DFT results

r²SCAN+U predicts that SnGeVO₆ (No. 102) (at a temperature of 300 K) has a third-order anharmonic force in classically sampled thermal configurations as a percent of the harmonic force of 12, a percentage of the inverse lifetime of heat-carrying phonons due to four-phonon collisions of 3 and a wave-like tunneling share of κ_L in percent of 3.
r2SCAN meta-GGA gives Ce₃FeInS₇ (No. 173) (at a temperature of 300 K) a third-order anharmonic force in classically sampled thermal configurations as a percent of the harmonic force of 21, a percentage of the inverse lifetime of heat-carrying phonons due to four-phonon collisions of 7 and a wave-like tunneling share of κ_L in percent of 31.
r2SCAN meta-GGA gives pyrochlore Pr₂Sn₂O₇ (at a temperature of 300 K) a third-order anharmonic force in classically sampled thermal configurations as a percent of the harmonic force of 14, a percentage of the inverse lifetime of heat-carrying phonons due to four-phonon collisions of 7 and a wave-like tunneling share of κ_L in percent of 7.
r²SCAN+rVV10 predicts that BaGa2Se4 (I422) (at 300 K) has a third-order anharmonic force in classically sampled thermal configurations as a percent of the harmonic force of 19, a percentage of the inverse lifetime of heat-carrying phonons due to four-phonon collisions of 9 and a wave-like tunneling share of κ_L in percent of 3.